Calculated properties

r2SCAN meta-GGA run on ScZnGa2 (Cmcm) finished: N(EF) = 0.41 per eV per atom
r²SCAN with spin–orbit coupling run on Rb₆O₂Se (P31m) finished: magnitude of the valence-band spin splitting = 0.00 meV, conduction-electron spin splitting = 0.00 meV
r²SCAN shifted to the HSE06 gap run on Pb2PdF6 (Cmce) finished: refractive index in the long-wavelength limit = 1.77, high-frequency dielectric constant ε∞ = 3.12, index of refraction at 589 nm = 1.80, birefringence Δn at long wavelengths = 0.030, birefringence Δn at 589 nm = 0.032, constringence = 36
HSE06 hybrid DFT run on Cs2I4O11 (P21) finished: calculated minimum direct energy gap = 4.40 eV, bandgap calculated with spin–orbit coupling (SOC) = 4.33 eV, mass per unit volume = 4.72 g/cm^3, ΔE vs. competing phases = 6 meV/atom